[r2SCAN+rVV10] K11CuSi12O12N12 (space group P1): self-trapping energy EST of a hole = 1.04 eV, depth of the hole polaron level = 2.17 eV
[r2SCAN+rVV10] trigonal B4O3N2 (space group P31m, no. 157) (remark: no self-trapped carrier was found): self-trapping energy EST of a hole = 0.00 eV